Q: What does r2SCAN give for MnPd2Si (Cmcm, No. 63)?
A: The D(EF) is 0.27 per eV per atom.

Q: What does r2SCAN give for BiMg14Zr (P-6m2, No. 187)?
A: The D(EF) is 0.46 per eV per atom.

Q: What does r2SCAN+rVV10 give for AuIrTe4 (P2/m, No. 10)?
A: The D(EF) is 0.14 per eV per atom.

Task: estimate the r2SCAN result for LaRhY (P2_1/c, No. 14).
Answer: D(EF) 0.71 per eV per atom

Task: estimate the r2SCAN result for Ag2NiO2 (C2/m).
Answer: D(EF) 0.32 per eV per atom

Task: estimate the r2SCAN+rVV10 result for BaCd2PSb (P3m1, No. 156).
Answer: D(EF) 0.005 per eV per atom

Task: estimate the r2SCAN result for AlAu2V9 (Pmmm, No. 47).
Answer: D(EF) 0.99 per eV per atom

Task: estimate the r2SCAN result for Gd3OSc (Pm-3m, No. 221).
Answer: D(EF) 0.98 per eV per atom